Within a constant relaxation time in r2SCAN with spin-orbit coupling, Sr2CaMgSn2 in P-4m2 (temperature: 600) is found to have a thermopower of the undoped material at 600 K of -4 μV K⁻¹.